formula & space group & observed & theory & remark & result \\
\hline
orthorhombic S$_7$Sb$_2$Zr$_2$ & Imm2 & - & r2SCAN+rVV10 & - & density 3.83 g cm⁻³ \\
monoclinic Hf$_2$PtS$_4$Se$_2$ & C2/m & - & r2SCAN+D3(BJ) & - & density 6.934 g cm⁻³; average nearest-neighbor distance 2.488 angstrom; a 12.98 angstrom; b 3.658 angstrom; c 8.930 angstrom; angle β between the conventional lattice vectors a and c 108.8 degrees \\
Mo3B2 & P4/mbm & density = 9.07 g/cm³ (tetragonal, theoretical density from lattice) & r²SCAN & - & density 9.04 g cm⁻³; energy relative to competing phases 19 meV atom⁻¹; cohesive energy 6.24 eV/atom; density of states at the Fermi level 0.47 per eV per atom \\
amorphous Zr83Hf9Ti8 oxide & - & - & r2SCAN+rVV10 & a learned potential made the glass & density 5.633 g cm⁻³; E-modulus 121.979 GPa; average cation coordination number 6.385; average bond length d$_{avg}$ 2.114 angstrom; energy of formation ΔE$_f$ -3.623 eV/atom \\
orthorhombic Rh$_5$Sn$_3$ & Pbam & - & r²SCAN & - & density 11.31 g cm⁻³; energy relative to competing phases 4 meV atom⁻¹; cohesive energy 5.02 eV/atom; density of states at the Fermi level 0.69 per eV per atom \\
orthorhombic BGaIr$_2$ & Cmcm & - & r²SCAN & elastically unstable & density 15.6 g cm⁻³ \\
triclinic Cu$_2$SnTaTe$_5$ & P$\bar{1}$ & - & r2SCAN+rVV10 & - & density 6.84 g cm⁻³; energy relative to competing phases 56 meV atom⁻¹; cohesive energy 3.86 eV/atom; density of states at the Fermi level 0.21 per eV per atom \\
monoclinic Ca$_8$Mg$_2$Sr & C2/m & - & r²SCAN & - & density 1.67 g cm⁻³ \\